First-principles data

When MnPS3 (#148) is calculated with r2SCAN+rVV10, the total magnetic moment is 0.00 μB per formula unit. We ran r²SCAN on ZrZn2Al2 (Cmmm) and found that its total spin moment is 0.00 μB per formula unit. We ran r2SCAN+rVV10 on GeW2S6 (#5) and found that its magnetic moment is 0.00 μB per formula unit. When the gadolinium vanadium oxide Gd2VO5 (#14) is calculated with r2SCAN+U, the total spin moment is 0.00 μB/formula unit. When CuGa15As15At (#8) is calculated with r2SCANh, the total spin moment per formula unit is 0.00 μB. When CoNi2Fe2 intermetallic (#160) is calculated with r²SCAN (remark: another spin order may be lower), the magnetic moment per formula unit is 8.78 μB. When TaIr (Pm-3m) is calculated with GGA-PBE, the net magnetic moment is 0.00 μB/formula unit. When the strontium nickel oxide SrNi3O6 (#63) is calculated with r2SCAN+rVV10, the magnetic moment is 0.00 μB/formula unit. When Co3PtMn4 intermetallic (#229) is calculated with HSE (remark: another spin order may be lower), the total magnetic moment is 21.73 μB per formula unit. We ran GGA-PBEsol on La2Si2N4S (#4) and found that its magnetic moment is 0.00 μB/formula unit. We ran r²SCAN on the lanthanum copper rhodium oxide La7Cu6RhO21 (#2) and found that its net moment is 2.00 μB/formula unit. When Ca8PdAu4 intermetallic (#166) is calculated with r²SCAN (remark: the magnetic order is undecided), the net magnetic moment is 0.66 μB/formula unit. When LiCoV4O8 (R3m) is calculated with r²SCAN, the magnetic moment is 0.00 μB per formula unit. We ran r²SCAN on the cobalt nickel iron nitride CoNiFe14N4 (#139) (remark: another spin order may be lower) and found that its total magnetic moment is 40.49 μB/formula unit. We ran GGA-PBE on 3R-LiTiS2 (R-3m) (remark: doubtful) and found that its net magnetic moment is 0.25 μB/formula unit. When 2H-VTe2 is calculated with DFT-LDA (remark: other calculations of this phase find no net moment), the total spin moment is 0.59 μB/formula unit. We ran r²SCAN on HfNb4Sb3Te (Cm) and found that its total spin moment is 0.00 μB per formula unit. We ran r²SCAN on Mo2ReS5Se (#156) (remark: another spin order may be lower) and found that its net magnetic moment per f.u. is 0.82 Bohr magnetons. We ran r²SCAN on Pb3Sb4O9 (#161) and found that its magnetic moment per formula unit is 0.00 μB. We ran optB88-vdW on the copper chromium sulfide CuCr2S4 (#141) (remark: another spin order may be lower) and found that its total spin moment per formula unit is 5.06 μB. We ran r²SCAN on KBa4Sb3O (#140) and found that its total magnetic moment is 0.00 μB/formula unit. When stannite-type Cu2FeGeSe4 is calculated with r²SCAN, the magnetic moment is 0.00 μB per formula unit. We ran r2SCANh on Co2Al5 (P63/mmc) and found that its net moment is 0.00 μB/formula unit. When the iridium beryllium silicide IrBeSi (#216) is calculated with r²SCAN, the total magnetic moment per formula unit is 0.00 μB.